According to GGA-PBEsol, HfFePd₆ (P4/mmm) (-2.4% biaxial strain in (001), no Poisson relaxation) has a mean distance to the nearest neighbour of 2.684 Å, a shortest distance from Hf to its first shell of neighbours of 2.689 Å and a longest distance from Hf to its first shell of neighbours of 2.756 Å.